formula  symmetry  method  result
AuCrSnSe3  Cmcm, orthorhombic  r²SCAN  unit cell volume (Z = 4) 557.0 Å³
trigonal HfMo2O8  P-31c, trigonal  r2SCAN+rVV10  unit cell volume (66 atoms) 1001 Å³; volume per atom 15.17 Å³
Zr2Ge  I4/mcm, tetragonal  r2SCAN+rVV10  unit cell volume 238.4 Å³; number of atoms in the cell 12
In2Ga2P3As  Pm, monoclinic  PET-OMat-S (machine-learned potential)  unit cell volume 195.3 Å³; number of formula units Z 1; volume per atom 24.41 Å³
CaCd2ZnO4  P3m1, trigonal  PET-OMat-S (machine-learned potential)  unit cell volume (8 atoms) 129.0 Å³
fluorite-type PtSn2  Fm-3m  HSE06  unit cell volume 269.0 Å³; number of atoms in the cell 12; volume per atom 22.42 Å³
InAlO3  Cm  GGA-PBEsol  unit cell volume 222.1 Å³; number of atoms in the cell 20
Heusler FeCo2Ge  Fm-3m, cubic  r²SCAN  unit cell volume 185.6 Å³; number of formula units Z 4; volume per atom 11.60 Å³
AuGa3O6  P21/c  HSE06  unit cell volume 436.8 Å³; number of atoms in the cell 40
layered perovskite Li2SrTa2O7  I4/mmm, tetragonal  PET-OMAD-S+D3(BJ) (machine-learned potential)  unit cell volume (24 atoms) 272.9 Å³; volume per atom 11.37 Å³
CaIr2Al3  P4/mmm, tetragonal  LDA  unit cell volume 95.47 Å³; number of formula units Z 1
Ca3Cu3Ga8  Immm  r²SCAN  unit cell volume 498.1 Å³; number of atoms in the cell 28
MgZnF4  Cmmm  SevenNet-0 (machine-learned potential)  unit cell volume 141.3 Å³; number of atoms in the cell 12
AgCd2TlSe4  I-42m  sX-LDA  unit cell volume 449.3 Å³; number of formula units Z 2; volume per atom 28.08 Å³
SrCo7Pd24  Pm-3m, cubic  r²SCAN  unit cell volume (Z = 1) 473.0 Å³
BiSeBr  Pnma, orthorhombic  PET-OMat-S+D3(BJ) (machine-learned potential)  unit cell volume 351.0 Å³; number of formula units Z 4; volume per atom 29.25 Å³
InGa3N4  I-42m, tetragonal  r²SCAN  unit cell volume 197.8 Å³; number of formula units Z 2
Sc4In2GaN7  I4mm, tetragonal  GGA-PBEsol  unit cell volume (Z = 2) 319.5 Å³; volume per atom 11.41 Å³
Ge5STe4  Cm, monoclinic  GGA-PBEsol  unit cell volume 493.1 Å³; number of formula units Z 2
TiO2  P3_121, trigonal  r²SCAN  unit cell volume (9 atoms) 177.1 Å³; volume per atom 19.68 Å³
CaAgBi  F-43m, cubic  r2SCAN+D3(BJ)  unit cell volume 325.6 Å³; number of atoms in the cell 12
LiVFeGe  F-43m, cubic  GGA-PBE  unit cell volume 187.4 Å³; number of atoms in the cell 16; volume per atom 11.71 Å³
CaCu2Al2  P4/nmm, tetragonal  PET-OMAD-S (machine-learned potential)  unit cell volume (10 atoms) 174.7 Å³
K2RuCl6  P-3m1  r²SCAN  unit cell volume (Z = 1) 234.0 Å³; volume per atom 26.00 Å³